Si solute in (001)-oriented Ge (−1.5% strain) in contact with Te at Δμ = −0.05 eV by VASP (PBE) -> surface energy σ 0.356 J m-2, clearing chemical potential -0.518 eV, distance to the nearest phase boundary 0.47 eV, ΔE<sub>seg</sub> -0.0859 eV
tetragonal ordered K<sub>0.5</sub>Na<sub>0.5</sub>CoO<sub>2</sub> (I-4) by r2SCAN -> calculated density 3.70 g cm⁻³, formation energy ΔE<sub>cp</sub> relative to the most competing phases 103 meV atom⁻¹, atomization energy per atom 4.27 eV per atom
monoclinic Bi<sub>3</sub>Al<sub>2</sub>Te<sub>3</sub>I<sub>2</sub>Br<sub>7</sub> (Cm), compare: mixture by BEEF-vdW against the same mixture (remark: relaxed again to a volume 9% larger than its try's) -> E(compound) − E(competing-phase mixture) in BEEF-vdW 5 meV atom⁻¹
purple plague (AuAl2) (Fm-3m), at 5 GPa by r2SCAN -> bulk resistivity at room temperature 5.6 uOhm cm [experiment: AuAl2 (face-centred cubic, Fm-3m) at ambient pressure: resistivity 7.9 μΩ cm]
tetragonal Rb<sub>8</sub>(O<sub>2</sub>)Br<sub>6</sub> (I4/mmm) by HSE06 -> computed direct band gap 3.07 eV
SnS, doped with 10^19 cm⁻³ Na, grown at 700 °C with anion share 1 and 10^−2.5 bar of hydrogen, annealed at 275 °C by VASP (PBEsol with hybrid band edges) (remark: hydrogen from H2 or its compound with the anion, whichever gives it the lower chemical potential) -> log₁₀(p/cm⁻³) 19.89, acceptor transition level relative to the VBM 0.00140 eV, log10 dopant solubility [cm^-3] 20.55, supersaturation of the dopant -0.499 eV
tetragonal rutile stannic oxide by PBEsol -> enthalpy of formation -1.78 eV per atom [experiment: formation enthalpy -577.6 kJ/mol (298 K)]
hexagonal Sr<sub>2</sub>Pd<sub>3</sub>Ag (P6<sub>3</sub>/mmc) by a learned potential, quasi-harmonic to first order, on a structure that the potential relaxed and DFT didn't -> MLIP-predicted CLTE at room temperature, averaged over the three axes 15.3 ×10⁻⁶ K⁻¹, mean linear thermal expansion coefficient from 300 to 1000 K predicted by a machine-learning potential 15.6 ×10⁻⁶ K⁻¹, average Grüneisen parameter at room temperature from a machine-learning potential 1.89, thermal pressure coefficient αK_T at room temperature (MLIP) 3.69 MPa/K, MLIP-predicted coefficient of thermal expansion α<sub>a</sub> at room temperature 15.2 ×10⁻⁶ K⁻¹, linear thermal expansivity parallel to b at room temperature (machine-learned force field) 15.2 ×10⁻⁶ K⁻¹
aluminum-doped germanium grown at 700 °C with a dopant concentration of 10^20.02 cm⁻³ by HSE (25% exact exchange in Si, 33% in Ge) -> acceptor transition level relative to the VBM 0.00736 eV
aluminum antimonide (AlSb), +1.5% uniaxial deformation along [110] by PBEsol -> VRH shear modulus G 29.09 GPa, Young's modulus (Voigt–Reuss–Hill average) 73.63 GPa, strain energy per atom 1.501 meV atom⁻¹, uniaxial stress (tension positive) 1.135 GPa, ν (Hill average) 0.266 [experiment: unstrained AlSb (F-43m): shear modulus 32.5 GPa (isotropic average), Young's modulus 83 GPa (polycrystal, 298 K), Poisson's ratio 0.26 (polycrystal, 298 K)]
orthorhombic manganese orthovanadate (Mn<sub>3</sub>V<sub>2</sub>O<sub>8</sub>) (Cmce) by PBEsol+DMFT at 600 K, paramagnetic -> max. local √⟨m_z²⟩ (DMFT) 4.81 μB, largest long-time local moment (z component, paramagnetic DMFT) 4.8 μB, DMFT band gap in the paramagnetic phase 2.7 eV
hexagonal Fe<sub>2</sub>BS (P6<sub>3</sub>/mmc), double counting: fixed, kelvin: 600 by PBEsol+DMFT at 600 K with a fixed double counting -> magnetic-ion character at the poorer band edge in DMFT, set to 0 if gapless or if a wide band determines the gap 0.0 %, mean persistent Fe moment (DMFT) 1.3 μB
ScFe6Co6 (R-3m) by r2SCAN -> V/N 12.0 Å³ per atom
orthorhombic Pb6SeSTe4 (Cmmm) by TPSS (remark: doubtful: the gap is so narrow that the bands may be inverted) -> directionally averaged hole effective mass (harmonic mean) 0.122 m0
MoSeTe, sheet, two layers, turned 180°, Te over Mo by HSE06 -> computed E<sub>g</sub> (direct) 1.315 eV
hexagonal RbZnSb (P6<sub>3</sub>/mmc) by r2SCAN+rVV10 -> bulk modulus 30 GPa